formula; symmetry; system; functional; remark; result
Tb2O2S; P-3m1; holes; r²SCAN + spin-orbit coupling; -; "peak relaxation-time-normalized power factor at room temperature 11 ×10¹⁰ W/(m K² s); peak relaxation-time-normalized power factor at 600 K 27 ×10¹⁰ W/(m K² s); peak relaxation-time-normalized power factor at 900 K 42 ×10¹⁰ W/(m K² s)"
TiMoN2; P4/mmm; -; r2SCAN meta-GGA; -; "logarithmic volume derivative of the magnetic moment 5.42; bulk modulus (K) 290 GPa"
monoclinic Ga₃AlN₄; Cm, #8; C replacing N, at (0.44, 0, 0.77) on Wyckoff site 2a, growth optimized to form this defect; r²SCAN with HSE06 band edges; -; "energy of formation for net charge 0 with the electron chemical potential at the VBM 2.63 eV; energy of formation for net charge -1 with the electron chemical potential at the VBM 3.85 eV"
orthorhombic CsScF₄; Ama2, #40; -; r2SCAN meta-GGA; -; net spin moment 0.00 μB/atom
ThMn12-type Be₁₂Ti; -; Mg replacing Ti, 1 out of 4; r2SCAN meta-GGA; -; density of states within about 0.4 eV of the Fermi energy 0.179 states/eV per atom
orthorhombic Zr₆MnRu₃Al₂O₂; Imm2, #44; -; r2SCAN meta-GGA; -; "mass density 7.49 g/cm³; energy above the lowest-energy combination of other phases 16 meV atom⁻¹; cohesion energy 6.21 eV/atom; DOS at E_F 0.62 per eV per atom"
HfTiSe2Te2; Pm; -; vdW-DF-C09; -; volume per atom 24.9 Å3/atom
hexagonal ZnGa₃; P6̄m2, #187; fixed ZnAl₃ cell; r2SCAN meta-GGA; -; "bulk resistivity × MFP, basal plane 5.022 10⁻¹⁶ Ω m²; (ρλ)_c 6.369 10⁻¹⁶ Ω m²"
monoclinic NbTi₅O₁₂; C2/m, #12; neutral H interstitial, 36-atom simulation cell, with respect to the elemental phases; DFT (PBEsol); -; E_f 0.41 eV
triclinic Rb₂Cr₂O₇; -; -; r2SCAN meta-GGA; -; E_form -2.03 eV/atom
orthorhombic BaGa₂Se₄; Cccm, #66; antisite Ga on the Se sublattice, 8k position, fractional coordinates 0.25, 0.25, 0.16; r²SCAN+rVV10 with HSE06 band edges; further charges may be stable; "number of unpaired spins in charge state +3 0.00; number of unpaired spins in charge state +2 1; number of unpaired spins in charge state +1 0.00; number of unpaired spins in charge state 0 1; number of unpaired spins in charge state -1 0.00"
monoclinic LaSbF₈; P2₁/m, #11; -; r2SCAN meta-GGA; -; volume per atom 15.3 Å3/atom